Calculations on Ca3Ir2Ge3 (Cmcm) with DFT (r2SCAN) yield an imaginary part of the interband dielectric function at 0.5 eV of 67, an imaginary part of the interband dielectric function at 0.75 eV of 40, an imaginary part of the interband dielectric function at 1 eV of 27, an imaginary part of the interband dielectric function at 1.25 eV of 17, an imaginary part of the interband dielectric function at 1.5 eV of 13 and an imaginary part of the interband dielectric function at 2 eV of 13.